Computed values

Q: What does r2SCAN+rVV10 shifted to the HSE06 gap give for NaLiTlBr3 (P21/m)?
A: The refractive index at 589 nm (at 31° from c) is 1.89, the refractive index at 589 nm (along b) is 1.93 and the refractive index at 589 nm (at 17° from a) is 1.95.

Q: What does r2SCAN shifted to the HSE06 gap give for CaTl2P4O12 (I-4)?
A: The refractive index at 589 nm (across c) is 1.74 and the refractive index at 589 nm (along c) is 1.80.

Q: What does r2SCAN+rVV10 shifted to the HSE06 gap give for W3Se2S4 (P-6m2)?
A: The refractive index at 589 nm (across c) is 4.72 and the refractive index at 589 nm (along c) is 3.03.